Ca₂BaO₃ in No. 164 was studied in r²SCAN, where its √⟨u_c²⟩ of Ba at 298 K equals 0.094 Å, its r.m.s. amplitude of thermal vibration of Ba transverse to the c-axis at T = 298 K equals 0.084 Å, its √⟨u_c²⟩ of Ca at 298 K equals 0.076 Å, its r.m.s. amplitude of thermal vibration of Ca transverse to the c-axis at T = 298 K equals 0.081 Å, its √⟨u_c²⟩ of O at 298 K equals 0.089 Å and its r.m.s. amplitude of thermal vibration of O transverse to the c-axis at T = 298 K equals 0.089 Å.
ordered InAs₀.₅P₀.₅ in No. 115 was studied in DD-r2SCANH with spin-orbit coupling, where its calculated band gap equals 0.82 eV.
Within r²SCAN, filled skutterudite Ru₄LaAs₁₂ is found to have a number of electrons in occupied 5d states per La atom of 2.0, a number of electrons in occupied 4f states per La atom of 0.3, a centroid of the occupied La 4f PDOS (E_F = 0) of -1.40 eV, a number of electrons in occupied 4d states per Ru atom of 7.4, a centroid of the occupied Ru 4d PDOS (E_F = 0) of -2.04 eV and a number of electrons in occupied 4s states per As atom of 1.6.
Within r²SCAN, the Ni₂Sc₃Si₃ (041) surface in No. 63 (no spin) is found to have an electron work function of 3.49 eV.
Within r2SCAN+rVV10, C₁₁H₁₅N₅O₃S in No. 4 is found to have an effective mass of holes in the b direction of 6.6 m0 and a hole effective mass along [001] of 26 m0.
SrGe₂I₆ in No. 12 (+1% biaxial strain in the (001) plane) was studied in r2SCAN+rVV10, where its average volume per atom equals 39.6 Å³ per atom.
scheelite-type barium tungsten oxide was studied in PBE+U, where its ε(0) equals 9.9. When it is measured, the static permittivity is 8 (ceramic, microwave frequency).
Within r²SCAN, YMg11 in I41/amd is found to have a N_4d(E_F) of Y in states/(eV·Y atom) of 1.22.
Within PBEsol, CaPdNiP2 in I-4m2 (+2.4% uniaxial strain along [001]) is found to have an average volume per atom of 15.2 Å³ per atom.
PaLi₃Se₄ in No. 13 was studied in r²SCAN, where its calculated direct band gap equals 1.61 eV and its calculated SOC-corrected band gap equals 1.41 eV.
Within PET-MAD-S 1.6 (machine-learned potential), Al₂GaB₂N₅ in No. 8 (+5.4% shear strain between [001] and [010]) is found to have a frequency of the lowest Γ-point optical mode (negative values denote imaginary frequencies) of 178.6 cm⁻¹.
La3SiN in Pnma was studied in r2SCAN+rVV10, where its calculated band gap equals 0.00 eV.
Zr₀.₅₅Hf₀.₃₃Al₀.₁₂O₁.₀₅N₀.₅₉ glass was studied in r²SCAN (remark: a learned potential made the glass), where its static relative permittivity equals 24.072.
Li4Ca3Mn2N6 in C2/m was studied in r²SCAN, where its energy above hull (E_hull) equals 35 meV atom⁻¹, its E_coh equals 4.02 eV atom⁻¹ and its mass density equals 3.33 g/cc.
CaPd2Zn2 in I4/mmm was studied in r²SCAN, where its real part of the dielectric function at 633 nm equals -9.9 and its absorptive part ε_2 of the complex permittivity for 633 nm light equals 11.
Within r²SCAN, the Ba₇FeB₆O₁₈ (001) surface in No. 2 (Ba-terminated, with 3 O beneath, from the bulk band edges) is found to have a VBM depth below vacuum of 3.86 eV.
PbTi4(PO4)6 in R-3 was studied in r2SCAN + spin-orbit coupling, where its valence-band spin-splitting energy equals 0.00 meV, its linear-in-k valence-band spin-splitting parameter equals 0.00 eV Å, its conduction-band spin splitting equals 0.00 meV and its SOC-induced spin-splitting parameter α (conduction band) equals 0.00 eV Å.
Within r2SCAN+rVV10 with HSE06 band edges, a barium-for-rubidium substitution in rubidium cadmium trichloride (RbCdCl₃) in No. 62 (in the growth that favours it most) (remark: further charges may be stable) is found to have a formation energy at the VBM for charge state +1 of -3.13 eV, a formation energy at the VBM for charge state 0 of 1.00 eV and a formation energy at the VBM for charge state -1 of 6.36 eV.
NaHoS2 in R-3m (carriers: electrons) was studied in full matrix elements in PBEsol, on HSE06's bands, where its full-matrix-element electron mobility equals 56 cm²/Vs.
M-yttrium orthoniobate was studied in r²SCAN, where its second-order elastic constant C44 equals 56.3 GPa, its second-order elastic constant C55 equals 84.2 GPa, its second-order elastic constant C66 equals 54.9 GPa, its second-order elastic constant C15 equals 27.5 GPa, its second-order elastic constant C25 equals -2.3 GPa and its second-order elastic constant C35 equals -24.9 GPa.
A sulfur-on-indium antisite in In₂Se₂S in No. 109 was studied in r2SCAN+rVV10 with HSE06 band edges (remark: From another starting structure this defect rearranged the whole cell, so a lower form exists, its energies are upper limits, and its levels may be wrong), where its FWHM at room temperature of the luminescence from electron capture by a centre of charge 0 equals 0.37 eV.
Rh₃LaSiB in No. 63 was studied in r²SCAN, where its electric field gradient V_zz at La equals 2.86 ×10²¹ V/m², its La quadrupolar asymmetry parameter η_Q equals 0.23, its magnitude of the La quadrupole coupling constant equals 14.3 MHz, its highest NQR transition frequency for La equals 3.04 MHz, its electric field gradient V_zz at Si equals -4.02 ×10²¹ V/m² and its Si quadrupolar asymmetry parameter η_Q equals 0.18.
δ-Al₃Pd₂ (at 600 K) was studied in r²SCAN (remark: metallic, and in good metals electrons carry most of the heat; the lattice part leaves out scattering by electrons, so may be too high), where its lattice component of thermal conductivity (κ_l) equals 4.3 W m⁻¹ K⁻¹, its lattice thermal conductivity without isotope scattering equals 4.3 W m⁻¹ K⁻¹, its phonon thermal conductivity κ_ph in grains of size 100 nm equals 2.8 W m⁻¹ K⁻¹, its lattice thermal diffusivity (D_lat) equals 1.7 mm²/s, its volumetric heat capacity at constant volume equals 2.54 MJ/(m³ K) and its heat-capacity-weighted anharmonic linewidth (% of frequency) equals 3.1.
GaTi₃B₄ in No. 47 was studied in PET-OMAD-S (machine-learned potential), where its G_VRH equals 152.6 GPa, its VRH Young's modulus equals 359.8 GPa, its polycrystalline Poisson's ratio ν (Hill average) equals 0.178, its v_L (polycrystal) equals 8.554 km/s, its polycrystalline transverse sound velocity equals 5.351 km/s and its θ_D from elastic constants equals 814.8 K.
Within rVV10, a 2D slab of ordered GeS₀.₂₅Se₀.₇₅ in No. 11 (1 layer) is found to have a cleaving energy of 0.50 J/m^2.
Within r²SCAN, Al₂CoSc in No. 63 is found to have a formation energy from the elements of -0.51 eV atom⁻¹.
Within HSE06 on a learned potential's paths, V_Zn migration in chalcopyrite-type zinc germanium diphosphide (ion charge: 2, path: the easiest) is found to have a migration energy ΔE_m of 1.46 eV.
Within PBEsol, PtNi in No. 141 is found to have a current-weighted average electron MFP ⟨ℓ⟩ at room temperature of 26 nm and a current polarization (j_maj − j_min)/(j_maj + j_min) of 53 %.
CaCrB3O7 in Cmme (at 600 K) was studied in r2SCAN+U, where its frequency below which phonons contribute 50% of κ_L equals 152 cm⁻¹ and its frequency below which phonons contribute 90% of κ_L equals 644 cm⁻¹.
SiAsTe₃ in No. 148 was studied in r2SCAN+rVV10, where its first moment of the normalized silicon partial phonon density of states equals 327 cm⁻¹, its first moment of the normalized arsenic partial phonon density of states equals 110 cm⁻¹ and its first moment of the normalized tellurium partial phonon density of states equals 96 cm⁻¹.
Zn₆Cu₆Sc in No. 71 was studied in r²SCAN, where its width of the hyperbolic region equals 0.00 eV and its avg. Im ε_inter for λ from 800 to 2500 nm equals 61.
Y3Mg2Au3 in P63/mcm was studied in r²SCAN, where its N_4d(E_F) of Y in states/(eV·Y atom) equals 1.12 and its N_5d(E_F) of Au in states/(eV·Au atom) equals 0.054.